compound	symmetry	theory	spontaneous electric polarisation (Ps) [μC/cm2]
Ba3Ho4O9	R32	r²SCAN	0.0